Calculated properties

Sc(TeO3)F in Pnna, O on F's site, in the growth that favours it most; r2SCAN with HSE06 band edges (remark: further charges may be stable); formation energy at the VBM for charge state 0 1.55 eV; formation energy at the VBM for charge state -1 2.68 eV
CdZnO2 in Pna21, Zn on Cd's site, in the growth that favours it most; r2SCAN with HSE06 band edges; formation energy at the VBM for charge state 0 -0.07 eV
Ti$_{3}$GeO$_{8}$ in C222, orthorhombic, oxygen-site chlorine (Cl$_\text{O}$), Wyckoff position 8l (0.25, 0.46, 0.75), growth limit with the lowest defect formation energy; r2SCAN with HSE06 band edges (remark: further charges may be stable); formation energy at the VBM for charge state 0 2.83 eV
Cu$_{2}$ZrTe$_{3}$ in C2/m, monoclinic, copper-on-zirconium antisite defect (Cu$_\text{Zr}$), Δμ at the growth limit of lowest defect ΔH$_{f}$; r2SCAN+rVV10 with HSE06 band edges (remark: further charges may be stable); formation energy at the VBM for charge state -2 1.38 eV
rhombohedral BaTiO$_{3}$, oxygen-site nitrogen (N$_\text{O}$), Δμ at the growth limit of lowest defect ΔH$_{f}$; r2SCAN with HSE06 band edges; formation energy at the VBM for charge state 0 2.12 eV; formation energy at the VBM for charge state -1 3.77 eV
ordered In$_{0.5}$Al$_{0.5}$Sb in I-42d, tetragonal, native antimony interstitial (Sb$_\text{i}$), Δμ at the growth limit of lowest defect ΔH$_{f}$; r2SCAN+rVV10 with HSE06 band edges (remark: further charges may be stable); formation energy at the VBM for charge state +3 2.25 eV; formation energy at the VBM for charge state +2 2.43 eV; formation energy at the VBM for charge state +1 2.58 eV; formation energy at the VBM for charge state 0 2.95 eV; formation energy at the VBM for charge state -1 3.78 eV; formation energy at the VBM for charge state -2 5.44 eV
Sr$_{2}$TbAlSe$_{5}$ in Cmc2$_{1}$, orthorhombic, strontium-on-terbium antisite defect (Sr$_\text{Tb}$), Δμ at the growth limit of lowest defect ΔH$_{f}$; r2SCAN+rVV10 with HSE06 band edges (remark: further charges may be stable); formation energy at the VBM for charge state +1 1.85 eV; formation energy at the VBM for charge state 0 1.33 eV; formation energy at the VBM for charge state -1 1.71 eV
Cs$_{2}$Sn(NH$_{2}$)$_{6}$ in P-3, trigonal, cesium-site barium (Ba$_\text{Cs}$), Δμ from equilibrium with the host's decomposition products; r2SCAN+rVV10 with HSE06 band edges; formation energy at the VBM for charge state +1 -2.32 eV; formation energy at the VBM for charge state -1 5.22 eV